Computed values

With r2SCAN with HSE06 band edges, we obtain for an Y-on-Sb antisite (YSb) in double perovskite YBa2SbO6 a ZPL position for electron capture by a center of charge -1 of 4.56 eV, a Franck–Condon relaxation energy on electron trapping by the -1 charge state of 1.18 eV, an average phonon energy for electron capture in charge state -1 of 47 meV, a lower bound on the electron–phonon coupling strength (Huang–Rhys S) for electron capture at defect charge -1 of 24.8, a classical barrier for nonradiative electron capture in the -1 charge state of 2.42 eV and a PL band maximum ħω_max for radiative capture of a CBM electron in charge state -1 of 3.38 eV. With PET-MAD-S 1.6+D3(BJ) (machine-learned potential), we obtain for a 2D form of Al2S2Se (space group C2/m, monoclinic) (layer number N = 1) a cleavage energy Ecl of 0.38 J/m2.